DFT results

r2SCAN predicts that FeNbN (P4/nmm, #129) has a Re(ε) at 633 nm of 3.4 and an imaginary part of the dielectric function at 633 nm of 19.
r2SCAN predicts that Ta2NbC2 (C2/c, #15) has a Re(ε) at 633 nm of 5.4 and an imaginary part of the dielectric function at 633 nm of 22.
r2SCAN gives Sc2Pd5Cu (Pbam) a Re(ε) at 633 nm of 21 and an imaginary part of the dielectric function at 633 nm of 32.
r2SCAN gives Ni5RhPt4 (P4/mmm, #123) a Re(ε) at 633 nm of -17 and an imaginary part of the dielectric function at 633 nm of 24.
r2SCAN+rVV10 predicts that YGaBr (P-3m1) has a Re(ε) at 633 nm of 8.3 and an imaginary part of the dielectric function at 633 nm of 23.
r2SCAN predicts that Cu6ScO8 (Fm-3m, #225) has a Re(ε) at 633 nm of 3.2 and an imaginary part of the dielectric function at 633 nm of 3.4.
r2SCAN predicts that LaYCuGa (F-43m, #216) has a Re(ε) at 633 nm of -1.1 and an imaginary part of the dielectric function at 633 nm of 17.
r2SCAN gives YCuAl2 (R-3m, #166) a Re(ε) at 633 nm of 0.74 and an imaginary part of the dielectric function at 633 nm of 20.
r2SCAN gives TiNi5P (P4/mmm) a Re(ε) at 633 nm of 0.79 and an imaginary part of the dielectric function at 633 nm of 33.
r2SCAN predicts that CuAl (Cmcm, #63) has a Re(ε) at 633 nm of -8.5 and an imaginary part of the dielectric function at 633 nm of 17.
r2SCAN+rVV10 predicts that AsTe2 (P-3m1) has a Re(ε) at 633 nm of -35 and an imaginary part of the dielectric function at 633 nm of 14.